Computed values

Compound	Symmetry	Method	Remark	Result
Pt₂Bi	#129	SevenNet-l3i5 (machine-learned potential)	doubtful: it relaxed to a cell whose proportions differ from the given one's by over 8%	volume of the conventional unit cell 121.1 Å³; number of atoms in the cell 6
Ba2Sc2O5	P4/mmm	DFT-r2SCAN	-	volume of the conventional unit cell 141.2 Å³; number of formula units Z 1
Sc₃Hf	#11	PET-OMAD-S (machine-learned potential)	-	volume of the conventional unit cell 183.3 Å³; number of formula units Z 2
CuSiO3	Pmma	r²SCAN+U	-	volume of the conventional unit cell 115.6 Å³; number of formula units Z 2
HfTiSnO6	Pna21	DFT-r2SCAN	-	volume of the conventional unit cell (36 atoms) 409.3 Å³; volume per atom 11.37 Å³
alpha-quartz SiO2	P3221	rigid-ion Morse (force field)	-	volume of the conventional unit cell (9 atoms) 114.1 Å³
Ca5MnCl12	C2/m	r²SCAN+U+rVV10	-	volume of the conventional unit cell (Z = 2) 959.0 Å³
CaYNi₄	#216	DFT-r2SCAN	-	volume of the conventional unit cell 359.8 Å³; number of formula units Z 4
In₂Ga₂AlSb₅	#160	PET-OMAD-S (machine-learned potential)	-	volume of the conventional unit cell (hexagonal axes) 931.3 Å³; number of formula units Z 3; volume per atom 31.04 Å³
Ga₂STe₂	#166	r²SCAN+rVV10	-	volume of the conventional unit cell (hexagonal axes, 15 atoms) 367.1 Å³; volume per atom 24.47 Å³
Ta₂RuAl₃	#194	DFT-r2SCAN	-	volume of the conventional unit cell (Z = 2) 183.1 Å³
MgZnGa4Se6Te2	C2	PET-OMat-S (machine-learned potential)	-	volume of the conventional unit cell 768.4 Å³; number of formula units Z 2
Ti₄O₅	#87	DFT-r2SCAN	-	volume of the conventional unit cell (Z = 2) 180.2 Å³
WGe5C6	C222	HSEsol	-	volume of the conventional unit cell 290.5 Å³; number of atoms in the cell 24; volume per atom 12.10 Å³
HfPtGe2	Pmn21	SevenNet-l3i5 (machine-learned potential)	-	volume of the conventional unit cell (8 atoms) 145.6 Å³
YCo2SiAs	I4mm	r²SCAN+rVV10	-	volume of the conventional unit cell 149.4 Å³; number of formula units Z 2
MgHf₂Au₂	#127	DFT-r2SCAN	-	volume of the conventional unit cell (10 atoms) 200.3 Å³
MnTe₂	#164	DFT-HSE06	-	volume of the conventional unit cell 81.36 Å³; number of formula units Z 1; volume per atom 27.12 Å³
In4I3Cl	Cmmm	r²SCAN+rVV10	-	volume of the conventional unit cell (16 atoms) 613.3 Å³; volume per atom 38.33 Å³
RhPd5	P4/mmm	SevenNet-l3i5 (machine-learned potential)	-	volume of the conventional unit cell (6 atoms) 91.29 Å³; volume per atom 15.21 Å³
CO₂	#62	r²SCAN+D3(BJ)	doubtful: two programs disagree under rVV10	volume of the conventional unit cell 168.2 Å³; number of formula units Z 4
Sr3ZrHfTiO9	Amm2	PET-OMat-S (machine-learned potential)	-	volume of the conventional unit cell 410.6 Å³; number of atoms in the cell 30
Rh₂VSn	#139	vdW-DF3-opt2	-	volume of the conventional unit cell 120.5 Å³; number of atoms in the cell 8
Ca₂GeSe₃	#8	r²SCAN+rVV10	-	volume of the conventional unit cell (12 atoms) 303.5 Å³; volume per atom 25.29 Å³